First-principles data

## Na₂CaZn₂S₄ (C2/m)
r²SCAN results
volume: 22.1 Å3/atom

## K₂SnO₂ (P2₁2₁2₁), mobile electrons
r2SCAN+SOC results
peak thermoelectric power factor per relaxation time at 300 K: 9.8 ×10¹⁰ W/(m K² s)
peak thermoelectric power factor per relaxation time at 600 K: 19 ×10¹⁰ W/(m K² s)
peak thermoelectric power factor per relaxation time at 900 K: 23 ×10¹⁰ W/(m K² s)

## MgBe₂As₂ (P3̄m1)
r2SCAN+rVV10 results
shallow-donor binding energy in the hydrogenic effective-mass approximation: 15.1 meV
aB* of a hydrogen-like donor: 27.2 Å
static permittivity εs in the screened Coulomb potential of a point charge: 17.4

## Sc3PtZn3Si2 (P-62m), (10-10) surface, 22.5 Å film
HSE12s results
remark: doubtful: it includes the strain energy of another functional's geometry
surface energy per unit area: 1.65 J/m²

## TaNb₂Mo₃ (Cmmm)
HSE results
lowest zone-center optical phonon frequency (negative if imaginary): 122.4 cm-1

## Ag₂Mo₃Te₃O₁₆ (C2)
r²SCAN results
ΔE_hull: 8 meV atom⁻¹
energy of cohesion: 4.59 eV per atom
calculated density: 5.54 g/cm^3
formation energy per atom including spin-orbit coupling: -1.462 eV per atom

## NiSnSe (Pca2₁)
r²SCAN results
absorption cross section per particle volume (C_abs/V) for a small sphere immersed in water, 400 to 700 nm: 10 μm²/μm³
absorption cross section per particle volume (C_abs/V) for a small sphere immersed in water, 700 to 1350 nm: 2.5 μm²/μm³

## C₁₀H₁₀Cl₄MnN₂ (C2/c), (110) slab, HCl-terminated, with Mn beneath
r2SCAN+rVV10 results
m_loc of the uppermost Mn sites: 4.23 μB

## K₇Co₇O₁₆ (P4̄)
r2SCAN+U results
largest site-resolved magnetic moment: 2.83 μB
magnetization: 0.19 T
energy of the lowest non-ferromagnetic order relative to the ferromagnetic state: -302 meV per magnetic atom

## In₃Ir₂Ag (P4/mmm)
RPA@r2SCAN results
E_form: -0.10 eV per atom

## In2SiO5 (Pnnm)
r²SCAN results
Raman shift of the strongest line: 236 cm-1
integrated intensity of the strongest Raman line as a percentage of the total: 30
absolute Raman scattering efficiency of the strongest line: 46 ×10⁻⁹ per cm per sr
Raman scattering efficiency dS/dΩ summed over all modes: 150 ×10⁻⁹ per cm per sr
average ion-clamped dielectric constant: 3.15

## SrBi₂Ta₂O₉(100) [Cmc2₁] grown on Cu₂ZnSnS₄(100) [I4̄]
r2SCAN+rVV10 with HSE06 band edges results
valence band offset ΔEv (positive if lower in Cu₂ZnSnS₄): -2.38 eV
conduction band offset ΔEc (positive if lower in Cu₂ZnSnS₄): 0.0229 eV

## C₄H₁₁NO₄ (Pca2₁)
r2SCAN+rVV10 results
ΔE_hull: 275 meV atom⁻¹
energy of cohesion: 4.08 eV per atom
calculated density: 1.46 g/cm^3

## ZrTi₂Ge (Cmcm)
r²SCAN results
remark: The state that began with all its spins parallel has lost its moments, and lies 13 meV per spin above this order in r2SCAN, which is far less than parallel spins do in the model. So its spins don't follow the model, and none of these values can be relied on
mean-field estimate of the ordering temperature: 330 K
asymptotic Curie temperature: -93 K

## Cd2HgS3 (Cmc21)
r²SCAN results
lowest zone-center optical phonon frequency (negative if imaginary): 29.87 cm-1
average lattice thermal conductivity at 300 K: 1.767 W/m-K
direction-averaged lattice contribution to the thermal conductivity at 300 K with every element isotopically pure: 1.783 W/m-K

## Mg₃Cu₂Sn (P4/mmm)
GGA-PBEsol results
E_form: -0.09 eV per atom

## Ni₂HfGeO₆ (R3)
r2SCAN+U results
E_form: -2.19 eV per atom

## C₁₈H₄N₂O₄ (P2₁/c)
r2SCAN+rVV10 results
electron band mass: 2.70 m_0

## alpha-Al₂O₃ (R3̄c), complex formed by a Ca-on-Al substitution and a Zn-on-Al substitution
HSE results
remark: shallow levels aren't counted
lowest stable charge state q_min: -2 e

## Hf₄VN₄ (I4/m)
r²SCAN results
largest site-resolved magnetic moment: 1.33 μB
magnetization: 0.13 T
modulus of the electron spin polarization P(EF): 57 %
energy of the lowest non-ferromagnetic order relative to the ferromagnetic state: 4 meV per magnetic atom

## SrCr₁₀O₁₅ (Cmce)
r2SCAN+U results
largest sphere-integrated spin magnetisation: 2.76 μB
ΔE (lowest non-altermagnetic order minus lowest altermagnetic order): -6.8 meV per magnetic atom

## ThAl₂ (P6/mmm)
r²SCAN results
Fermi-level DOS projected onto Th 6d orbitals (per eV per Th atom): 0.24
Fermi-level DOS projected onto Th 5f orbitals (per eV per Th atom): 0.071
Fermi-level DOS projected onto Al 3p orbitals (per eV per Al atom): 0.067

## C₁₅H₈BrNS₂ (P1̄)
r2SCAN+rVV10 results
magnitude of CQ(Br): 546 MHz
max. NQR freq. (Br): 273 MHz

## ordered Ga₀.₅Al₀.₅As₀.₅Sb₀.₅ (Pmm2), (100) slab, 6.3 Å thick film
WC results
remark: doubtful
work function: 4.65 eV

## MnPt2Zn (I4/mmm)
r²SCAN results
fractional change in magnetic moment per fractional change in volume: 0.42
modulus of hydrostatic compression: 186 GPa

## PbHg3Ti4O12 (Im-3)
r2SCAN+rVV10 with the gap of HSE06, with independent particles results
thin-film extinction coefficient (k) at λ = 633 nm: 0.00
real part of the film's complex refractive index at 633 nm: 2.77

## K₂SeCl₂F₄ (I4/mmm)
r2SCAN shifted to the HSE06 gap results
calculated excess of the optical onset over the energy gap: 0.14 eV
direct absorption onset at α = 10 μm⁻¹: 3.74 eV
absorption coefficient at 589 nm from direct transitions: 0.00 per μm
η_max of an ideal 0.5 μm thick solar cell (direct transitions only): 0.4 %

## MgAg2Ga (P4/mmm)
r²SCAN results
free-carrier plasma frequency: 8.43 eV
rms band velocity at the Fermi level: 12.9 ×10⁵ m/s
ρ0λ product: 9.13 ×10⁻¹⁶ Ω m²
lowest plasma frequency ωp: 8.16 eV
largest intraband plasma frequency: 8.96 eV
electrical resistivity times electron mean free path (ρ·λ) for transport along the best axis: 8.40 ×10⁻¹⁶ Ω m²

## PdRhO3 (Cmmm)
r²SCAN results
Pd 4d orbital occupancy per atom: 8.4
barycentre of the filled part of the Pd 4d band referenced to the Fermi energy: -2.70 eV
Rh 4d orbital occupancy per atom: 7.1
barycentre of the filled part of the Rh 4d band referenced to the Fermi energy: -3.03 eV
O 2p orbital occupancy per atom: 4.8
barycentre of the filled part of the O 2p band referenced to the Fermi energy: -4.74 eV

## BaBiZnF₇ (P2₁/c)
r²SCAN results
volume: 14.8 Å3/atom

## Ba₃MnO₅ (I4/mcm)
r2SCAN+U results
remark: has imaginary modes; without LO-TO splitting
highest-frequency Γ mode without LO–TO splitting: 724 cm-1

## La₃Ni₇Cu₂ (R3̄m)
r²SCAN results
Ni–Cu nearest-neighbor distance: 2.48 Å
dNN(Ni–Ni): 2.52 Å
La–Ni nearest-neighbor distance: 2.90 Å
La–Cu nearest-neighbor distance: 2.93 Å